Computed values

formula & symmetry & method & result \\
\hline
Ba$_8$RhPt$_3$ & R-3m, #166 & r2SCAN+rVV10 & absorptive part of the interband relative permittivity at 3 eV 5.4; absorptive part of the interband relative permittivity at 5 eV 3.9 \\
SrIr$_2$Zn$_5$ & Immm, #71 & DFT-r2SCAN & absorptive part of the interband relative permittivity at 3 eV 7.6; absorptive part of the interband relative permittivity at 5 eV 4.8 \\
Ca$_3$PtGa$_3$ & C2/m, #12 & DFT-r2SCAN & absorptive part of the interband relative permittivity at 3 eV 7.9; absorptive part of the interband relative permittivity at 5 eV 6.1 \\
Sr$_6$MgZn$_5$ & Cmmm, #65 & DFT-r2SCAN & absorptive part of the interband relative permittivity at 3 eV 4.0; absorptive part of the interband relative permittivity at 5 eV 3.5 \\
LaCu6Zn6 & Immm & DFT-r2SCAN & absorptive part of the interband relative permittivity at 3 eV 8.1; absorptive part of the interband relative permittivity at 5 eV 6.7 \\
Pd$_7$Ga & Fm-3m, #225 & DFT-r2SCAN & absorptive part of the interband relative permittivity at 3 eV 10; absorptive part of the interband relative permittivity at 5 eV 6.5 \\
LaHfCu & P4/nmm, #129 & DFT-r2SCAN & absorptive part of the interband relative permittivity at 0.5 eV 48; absorptive part of the interband relative permittivity at 0.75 eV 48; absorptive part of the interband relative permittivity at 1 eV 37; absorptive part of the interband relative permittivity at 1.25 eV 30; absorptive part of the interband relative permittivity at 1.5 eV 26; absorptive part of the interband relative permittivity at 2 eV 18 \\
Ti$_2$Pd$_9$Te & P4/mmm, #123 & DFT-r2SCAN & absorptive part of the interband relative permittivity at 0.5 eV 35; absorptive part of the interband relative permittivity at 0.75 eV 27; absorptive part of the interband relative permittivity at 1 eV 32; absorptive part of the interband relative permittivity at 1.25 eV 42; absorptive part of the interband relative permittivity at 1.5 eV 42; absorptive part of the interband relative permittivity at 2 eV 38 \\
Y2CoGaC & P4/mmm & DFT-r2SCAN & absorptive part of the interband relative permittivity at 3 eV 11; absorptive part of the interband relative permittivity at 5 eV 5.2 \\
Ho$_4$Co$_3$Ga$_{16}$ & P4/mmm, #123 & DFT-r2SCAN & absorptive part of the interband relative permittivity at 0.5 eV 34; absorptive part of the interband relative permittivity at 0.75 eV 31; absorptive part of the interband relative permittivity at 1 eV 41; absorptive part of the interband relative permittivity at 1.25 eV 38; absorptive part of the interband relative permittivity at 1.5 eV 37; absorptive part of the interband relative permittivity at 2 eV 30 \\
LaRh4Zn8 & I4/mmm & DFT-r2SCAN & absorptive part of the interband relative permittivity at 3 eV 12; absorptive part of the interband relative permittivity at 5 eV 6.5 \\
TaMo2Se6 & C2/m & r2SCAN+rVV10 & absorptive part of the interband relative permittivity at 3 eV 11; absorptive part of the interband relative permittivity at 5 eV 11 \\
LaPt$_2$Si$_3$ & I4/mmm, #139 & DFT-r2SCAN & absorptive part of the interband relative permittivity at 0.5 eV 37; absorptive part of the interband relative permittivity at 0.75 eV 28; absorptive part of the interband relative permittivity at 1 eV 24; absorptive part of the interband relative permittivity at 1.25 eV 15; absorptive part of the interband relative permittivity at 1.5 eV 12; absorptive part of the interband relative permittivity at 2 eV 13 \\
V$_2$ZnC MAX phase & - & DFT-r2SCAN & absorptive part of the interband relative permittivity at 3 eV 15; absorptive part of the interband relative permittivity at 5 eV 9.0 \\
YAg$_2$Au$_4$Al & R-3m, #166 & DFT-r2SCAN & absorptive part of the interband relative permittivity at 0.5 eV 52; absorptive part of the interband relative permittivity at 0.75 eV 55; absorptive part of the interband relative permittivity at 1 eV 41; absorptive part of the interband relative permittivity at 1.25 eV 46; absorptive part of the interband relative permittivity at 1.5 eV 32; absorptive part of the interband relative permittivity at 2 eV 19 \\
Sc$_3$ZrAu$_4$ & R-3m, #166 & DFT-r2SCAN & absorptive part of the interband relative permittivity at 3 eV 7.6; absorptive part of the interband relative permittivity at 5 eV 8.0 \\